r²SCAN predicts that Cu₄MnY (110) (space group F-43m) has a specific surface energy of 1.59 J/m2.
PBEsol gives CaHOF (100) (space group Pmn2₁) (film 10.6 angstroms in thickness) a specific surface energy of 0.78 J/m2.
r²SCAN predicts that the (331) surface of MnRh2O4 (space group Fd-3m) has a specific surface energy of 1.64 J/m2.
r2SCAN+rVV10 predicts that ordered Ga₀.₇₅Al₀.₂₅Sb (100) (space group P-43m) (outermost layer half a plane of Ga, subsurface 2 Sb) has a specific surface energy of 0.86 J/m2.
r²SCAN gives Sn₂Co (101) (space group I4/mcm) a specific surface energy of 0.72 J/m2.
r²SCAN gives MoTmO₄Cl (001) (space group C2/m) a specific surface energy of 0.34 J/m2.
r²SCAN gives Ga₂Ni₃GeSi₃ (100) (space group Pmmn) (non-spin-polarized) a specific surface energy of 1.39 J/m2.
EAM (force field) predicts that the (001) surface of Ag2Cu (space group Fmmm) (16.4 Å film) has a specific surface energy of 0.94 J/m2.
r²SCAN predicts that Ga₂BaSi₂O₈ (11-1) (space group C2/c) (outermost layer GaSi, subsurface 2 O) has a specific surface energy of 1.01 J/m2.
r²SCAN gives Mn₁₀Si₃Sb₃ (0001) (space group P-62m) a specific surface energy of 0.61 J/m2.
r²SCAN predicts that the (170) surface of MgCoGa2 (space group Cmcm) (no spin) has a specific surface energy of 1.13 J/m2.
r²SCAN predicts that GaNiNd₃S₇ (10-10) (space group P6₃) (outermost layer half a plane of Ni, subsurface 2 S) has a specific surface energy of 0.71 J/m2.
r²SCAN predicts that PtBa₃S₂ (001) (space group I4/mmm) has a specific surface energy of 0.36 J/m2.
r2SCAN+U predicts that MnMgNa₂F₆ (010) (space group Pna2₁) has a specific surface energy of 0.59 J/m2.
HSE03 gives AlPdSr₂ (11-20) (space group R3m) (film 8.7 angstroms in thickness) (remark: doubtful: it includes the strain energy of another functional's geometry) a specific surface energy of 0.61 J/m2.
r²SCAN gives Pd₄La₃Si₄ (114) (space group Immm) (outermost layer Si, subsurface Si and LaPd) a specific surface energy of 1.08 J/m2.